Simulation summary

| Formula | Symmetry | Method | Energy above hull [meV/atom] | Cohesive energy [eV/atom] | States at Fermi level [per eV per atom] | Unenhanced Sommerfeld coefficient [mJ/(mol K²)] | Density [g/cm³] | Formation energy with spin-orbit coupling [eV/atom] |
|---|---|---|---|---|---|---|---|---|
| Au2ZnSb | R-3m | DFT-r2SCAN | 117 | 2.75 | 0.40 | 3.80 | 11.97 | -0.030 |